First-principles data

formula; symmetry; theory; EFG Vzz (Y) [×10²¹ V/m²]; EFG Vzz (Ru) [×10²¹ V/m²]; quadrupole asymmetry parameter for ruthenium; magnitude of CQ(Ru) [MHz]; highest Ru NQR frequency [MHz]; EFG Vzz (Ga) [×10²¹ V/m²]
GaRuY2; P4/mmm; r2SCAN; -0.01; 4.24; 0.00; 47.2; 14.2; -0.63